At the r2SCAN+D3(BJ) level, trigonal Ga2Ag2STe3 in P3m1 (keeping the In2Ga2STe3 lattice) (remark: without LO-TO splitting) shows a highest-frequency Γ mode without LO–TO splitting of 280 cm^-1. At the BEEF-vdW level, Co4Al3Ge in P4/mmm (remark: without LO-TO splitting) shows a highest-frequency Γ mode without LO–TO splitting of 353 cm^-1. According to HISS, Zr2Ti2GeSi in P4mm (+2% biaxial strain in the (001) plane) (remark: without LO-TO splitting) has a highest-frequency Γ mode without LO–TO splitting of 351 cm^-1. At the r2SCAN meta-GGA level, tetragonal Sn3Sr4O10 in I4/mmm (remark: without LO-TO splitting) shows a highest-frequency Γ mode without LO–TO splitting of 762 cm^-1. At the r2SCAN meta-GGA level, trigonal SrBa3Ge2O8 in P-3m1 (remark: has imaginary modes; without LO-TO splitting) shows a highest-frequency Γ mode without LO–TO splitting of 820 cm^-1. At the DFT (PBEsol) level, tetragonal CuAu2As in P4/mmm (remark: without LO-TO splitting) shows a highest-frequency Γ mode without LO–TO splitting of 195 cm^-1. According to SevenNet-l3i5 (machine-learned potential), rhombohedral Zn2MgSr in R3m (remark: without LO-TO splitting) has a highest-frequency Γ mode without LO–TO splitting of 203 cm^-1. At the r2SCAN meta-GGA level, tetragonal PoGa2S4 in I4/m (biaxially strained by +3.6% in the (001) plane) (remark: without LO-TO splitting) shows a highest-frequency Γ mode without LO–TO splitting of 400 cm^-1. According to r2SCAN+rVV10, InBi in P4/nmm (remark: without LO-TO splitting) has a highest-frequency Γ mode without LO–TO splitting of 135 cm^-1. According to r2SCAN+U, clinopyroxene CoSrGe2O6 (remark: without LO-TO splitting) has a highest-frequency Γ mode without LO–TO splitting of 829 cm^-1. According to r2SCAN meta-GGA, hexagonal Zn3Rh2La in P6/mmm (uniaxial ε_[1-100] = +2%, ε_⊥ = 0) (remark: without LO-TO splitting) has a highest-frequency Γ mode without LO–TO splitting of 232 cm^-1.